Computed values

compound, symmetry, theory, remark, result
PdB2O4, "I-42d, no. 122", DFT (r2SCAN), signs depend on the cell's orientation, second-harmonic generation coefficient d14 -0.38 pm/V
CaAl2Si6O16, "P1, no. 1", DFT (r2SCAN), signs depend on the cell's orientation, second-harmonic generation coefficient d12 -0.04 pm/V; second-harmonic generation coefficient d33 0.01 pm/V; second-harmonic generation coefficient d32 0.01 pm/V; second-harmonic generation coefficient d14 0.00 pm/V
α-cuprous tetrachloroaluminate, -, DFT (r2SCAN), signs depend on the cell's orientation, second-harmonic generation coefficient d14 -1.07 pm/V
kaolinite (Al2Si2O5(OH)4), -, DFT (r2SCAN), signs depend on the cell's orientation, second-harmonic generation coefficient d13 0.03 pm/V; second-harmonic generation coefficient d11 -0.01 pm/V; second-harmonic generation coefficient d31 0.01 pm/V; second-harmonic generation coefficient d23 0.00 pm/V
Sc4Zr3O12, P1, DFT (r2SCAN), signs depend on the cell's orientation, second-harmonic generation coefficient d12 0.05 pm/V; second-harmonic generation coefficient d33 -0.04 pm/V; second-harmonic generation coefficient d14 0.04 pm/V; second-harmonic generation coefficient d32 0.02 pm/V
W3MoSe2S6, P-6m2, DFT (r2SCAN), signs depend on the cell's orientation, second-harmonic generation coefficient d22 9.55 pm/V
Ca2LaTaN4, "Pmn2_1, no. 31", DFT (r2SCAN), signs depend on the cell's orientation, second-harmonic generation coefficient d33 12.5 pm/V; second-harmonic generation coefficient d32 -4.95 pm/V; second-harmonic generation coefficient d31 -4.47 pm/V
Sr2B5O9(OH)·H2O, "P1, no. 1", DFT (r2SCAN), signs depend on the cell's orientation, second-harmonic generation coefficient d22 0.72 pm/V; second-harmonic generation coefficient d13 -0.69 pm/V; second-harmonic generation coefficient d33 -0.60 pm/V; second-harmonic generation coefficient d12 0.60 pm/V; second-harmonic generation coefficient d16 -0.58 pm/V; second-harmonic generation coefficient d32 0.50 pm/V
half-Heusler TaPtGa, -, DFT (r2SCAN), signs depend on the cell's orientation, second-harmonic generation coefficient d14 102 pm/V
SnP3O9, "P312, no. 149", DFT (r2SCAN), signs depend on the cell's orientation, second-harmonic generation coefficient d22 0.19 pm/V
MgBeTe2, Pmn21, DFT (r2SCAN), signs depend on the cell's orientation, second-harmonic generation coefficient d32 10.7 pm/V; second-harmonic generation coefficient d31 -7.93 pm/V; second-harmonic generation coefficient d33 -0.18 pm/V
LiVO2(TeO3), "P2_12_12_1, no. 19", DFT (r2SCAN), signs depend on the cell's orientation, second-harmonic generation coefficient d14 2.90 pm/V
ZnInGaSe4, "I-4, no. 82", DFT (r2SCAN), signs depend on the cell's orientation, second-harmonic generation coefficient d14 38.3 pm/V; second-harmonic generation coefficient d31 -5.27 pm/V
AlTiNbO6, P42nm, DFT (r2SCAN), signs depend on the cell's orientation, second-harmonic generation coefficient d33 4.48 pm/V; second-harmonic generation coefficient d31 -2.06 pm/V
10H-carborundum, "P3m1, no. 156", DFT (r2SCAN), signs depend on the cell's orientation, second-harmonic generation coefficient d33 9.81 pm/V; second-harmonic generation coefficient d31 -5.76 pm/V; second-harmonic generation coefficient d22 0.00 pm/V
SnH5C2PO3, Cc, DFT (r2SCAN), signs depend on the cell's orientation, second-harmonic generation coefficient d31 -1.20 pm/V; second-harmonic generation coefficient d12 0.74 pm/V; second-harmonic generation coefficient d13 -0.59 pm/V; second-harmonic generation coefficient d11 0.32 pm/V; second-harmonic generation coefficient d32 -0.16 pm/V; second-harmonic generation coefficient d33 0.06 pm/V
ZnGa2SeS3, P1, DFT (r2SCAN), signs depend on the cell's orientation, second-harmonic generation coefficient d14 -19.8 pm/V; second-harmonic generation coefficient d13 -2.60 pm/V; second-harmonic generation coefficient d11 -2.27 pm/V; second-harmonic generation coefficient d31 1.48 pm/V; second-harmonic generation coefficient d32 -1.10 pm/V; second-harmonic generation coefficient d23 0.83 pm/V
CuAlGeSe4, "I-4, no. 82", DFT (r2SCAN), signs depend on the cell's orientation, second-harmonic generation coefficient d14 45.0 pm/V; second-harmonic generation coefficient d31 2.40 pm/V
CuBSeS, "I2_12_12_1, no. 24", DFT (r2SCAN), signs depend on the cell's orientation, second-harmonic generation coefficient d14 -12.6 pm/V
Al2Se2S, Imm2, DFT (r2SCAN), signs depend on the cell's orientation, second-harmonic generation coefficient d32 10.1 pm/V; second-harmonic generation coefficient d31 -8.39 pm/V; second-harmonic generation coefficient d33 -3.19 pm/V
Sr3SnS4, "Pmm2, no. 25", DFT (r2SCAN), signs depend on the cell's orientation, second-harmonic generation coefficient d31 -242 pm/V; second-harmonic generation coefficient d33 -44.8 pm/V; second-harmonic generation coefficient d32 -3.56 pm/V
Y4Zr3O12, "P1, no. 1", DFT (r2SCAN), signs depend on the cell's orientation, second-harmonic generation coefficient d33 -0.68 pm/V; second-harmonic generation coefficient d11 -0.55 pm/V; second-harmonic generation coefficient d13 -0.52 pm/V; second-harmonic generation coefficient d22 -0.43 pm/V; second-harmonic generation coefficient d16 -0.41 pm/V; second-harmonic generation coefficient d23 0.35 pm/V
WMo3Se2S6, P3m1, DFT (r2SCAN), signs depend on the cell's orientation, second-harmonic generation coefficient d22 -8.63 pm/V; second-harmonic generation coefficient d33 1.67 pm/V; second-harmonic generation coefficient d31 1.39 pm/V